Computed values

Task: estimate the r²SCAN+rVV10 result for MgBeS2 (P41212).
Answer: net magnetic moment 0.00 μB/formula unit

Q: What does GGA-PBE give for CoAg (P-6m2) (remark: another spin order may be lower)?
A: The net magnetic moment is 1.71 μB/formula unit.

Task: estimate the r²SCAN+U result for Ba16LaCu7PaTe7O48 (Cmmm) (remark: the magnetic order is undecided).
Answer: net magnetic moment 1.00 μB/formula unit

Q: What does r²SCANh give for Hf7TiO16 (P1)?
A: The net magnetic moment is 0.00 μB/formula unit.

Q: What does r²SCAN give for Ta2CrB2 (P4/mbm)?
A: The net magnetic moment is 0.00 μB/formula unit.

Task: estimate the r²SCAN result for ZrTi11O24 (Cm).
Answer: net magnetic moment 0.00 μB/formula unit

Q: What does r²SCAN give for Ca3ZnSi2 (Pnma)?
A: The net magnetic moment is 0.00 μB/formula unit.

Task: estimate the HSE result for LuScAl2O6 (P2_1/m).
Answer: net magnetic moment 0.00 μB/formula unit

Q: What does r²SCAN+U+rVV10 give for PuVCl6 (C2/m)?
A: The net magnetic moment is 7.00 μB/formula unit.

Task: estimate the r²SCAN+D4 result for α-GeTe (R3m).
Answer: net magnetic moment 0.00 μB/formula unit

Task: estimate the r²SCAN result for Cd31VSe32 (C2/m).
Answer: net magnetic moment 0.00 μB/formula unit

Q: What does PBE+U give for NaVF4 (P2_1/c) (remark: other calculations of this phase find no net moment)?
A: The net magnetic moment is 2.00 μB/formula unit.

Q: What does r²SCAN+U give for Cu2FeF6 (P2_1/c)?
A: The net magnetic moment is 0.00 μB/formula unit.

Q: What does r²SCAN give for RbTlSr2TiNb2O10 (Cc)?
A: The net magnetic moment is 0.00 μB/formula unit.

Q: What does r²SCAN give for LiBa3Ti5Ta3O21 (Cmc21)?
A: The net magnetic moment is 0.00 μB/formula unit.

Q: What does r²SCAN give for triple perovskite NaBa3Ir2O9 (P6_3/mmc)?
A: The net magnetic moment is 0.00 μB/formula unit.

Task: estimate the rev-vdW-DF2 result for Sr2Te5Cl2 (Cmcm).
Answer: net magnetic moment 0.00 μB/formula unit

Task: estimate the GGA-PBE result for Ni2CoPd (P-6m2) (remark: another spin order may be lower).
Answer: net magnetic moment 3.36 μB/formula unit

Task: estimate the GGA-PBEsol result for La6Pb2HO (Fm-3m).
Answer: net magnetic moment 0.00 μB/formula unit

Q: What does r²SCAN give for Cs3Ag2CdF9 (P-3m1)?
A: The net magnetic moment is 0.00 μB/formula unit.

Q: What does HSE12s give for TiCl3 (C2/c) (remark: other calculations of this phase find no net moment)?
A: The net magnetic moment is 1.0 μB/formula unit.

Q: What does GGA-PBEsol give for Co3Cu (P-6m2) (remark: another spin order may be lower)?
A: The net magnetic moment is 4.97 μB/formula unit.

Task: estimate the r²SCAN result for V2MoSe6 (P4_2/mnm) (remark: another spin order may be lower).
Answer: net magnetic moment 2.52 μB/formula unit

Q: What does r²SCAN+U give for FeNbO3 (Pnma)?
A: The net magnetic moment is 3.0 μB/formula unit.

Task: estimate the GGA-PBE result for PbBe3O4 (P-62c).
Answer: net magnetic moment 0.00 μB/formula unit

Q: What does LDA give for KMoCl6 (R-3) (remark: another spin order may be lower)?
A: The net magnetic moment is 1.01 μB/formula unit.

Q: What does r²SCAN give for WFeSi2 (P4/nmm)?
A: The net magnetic moment is 0.00 μB/formula unit.

Q: What does r²SCAN give for Sc3PdCu8 (R-3m)?
A: The net magnetic moment is 0.00 μB/formula unit.

Q: What does r²SCAN+U+rVV10 give for NbVO5 (P4/n)?
A: The net magnetic moment is 0.00 μB/formula unit.

Q: What does LDA give for TiCu3 (Pm-3m)?
A: The net magnetic moment is 0.00 μB/formula unit.

Q: What does r²SCANh give for TlGaSe2 (I4/mcm)?
A: The net magnetic moment is 0.00 μB/formula unit.

Task: estimate the r²SCAN result for Mo2CrSi (P4_2/mmc).
Answer: net magnetic moment 0.00 μB/formula unit